Computed values

- ordered Mg1.5Hg0.5OS (C2): HSE06 cell volume (16 atoms) 279.9 Å³
- half-Heusler LuNiSb: PBEsol unit cell volume (12 atoms) 235.4 Å³, volume per atom 19.62 Å³
- GeSi4C5 (I-4m2): GFN1-xTB (tight binding) conventional cell volume 229.2 Å³, number of formula units Z 2
- (SBrF2)(BF4) (Cm): r2SCAN+D3 volume of the conventional unit cell 290.7 Å³, number of formula units Z 2, volume per atom 16.15 Å³
- ordered Rb0.5K0.5AuI2 (I222): r2SCAN+rVV10 volume of the unit cell 623.4 Å³, number of atoms in the cell 16
- ZrSn5N8 (R-3m): MS1 unit-cell volume (hexagonal axes) 564.3 Å³, number of atoms in the cell 42
- CuAgCdGeSe2Te2 (P1): PET-MAD-S 1.6+D3(BJ) (machine-learned potential) unit cell volume (Z = 1) 215.1 Å³
- KScS2 (R-3m): r2SCAN+rVV10 unit-cell volume (hexagonal axes, 12 atoms) 272.2 Å³, volume per atom 22.68 Å³
- B5N3As2 (R3m): PBEsol volume of the conventional unit cell (hexagonal axes, Z = 3) 263.7 Å³
- B2 HfRu (Pm-3m): rVV10 unit cell volume (Z = 1) 34.84 Å³
- W2MoS3Se3 (Cm): PBE+D3(BJ) unit cell volume 336.4 Å³, number of atoms in the cell 18, volume per atom 18.69 Å³
- CoCu2 (Fm-3m): PBEsol unit-cell volume (Z = 4) 160.4 Å³
- Sc8AsP5Se2 (Immm): PBEsol conventional cell volume 597.3 Å³, number of atoms in the cell 32, volume per atom 18.66 Å³
- K2SrSnO4 (I-4): HSE06 unit cell volume (Z = 2) 334.1 Å³, volume per atom 20.88 Å³
- Na3BN2 (P42/mnm): PBE volume of the conventional unit cell (Z = 2) 171.0 Å³
- Sc4Ir5Al (P4/mmm): r2SCAN unit-cell volume (Z = 1) 159.3 Å³
- ordered Al0.5InGa0.5O3 (R3): MACE-MPA-0 (machine-learned potential) volume of the conventional unit cell (hexagonal axes, 30 atoms) 335.5 Å³
- TlGeSbI6 (P312): PET-OMat-S (machine-learned potential) unit cell volume 409.6 Å³, number of formula units Z 1
- TaAl (Pm-3m): EAM (force field) volume of the conventional unit cell (2 atoms) 36.20 Å³, volume per atom 18.10 Å³
- Ba5Sb2OS (P4/mmm): HSE06 volume of the unit cell 327.9 Å³, number of atoms in the cell 9
- TaNb5Ir2 (I4/mmm): PBEsol conventional cell volume 267.0 Å³, number of formula units Z 2, volume per atom 16.69 Å³
- GeSc2SeTe3 (Imm2): PET-OMAD-S (machine-learned potential) conventional cell volume 376.2 Å³, number of atoms in the cell 14
- ZrPdSi2 (Pmc2_1): PBE unit cell volume (Z = 2) 132.7 Å³
- CoMn (Pm-3m): LAK (remark: doubtful) conventional cell volume (Z = 1) 25.73 Å³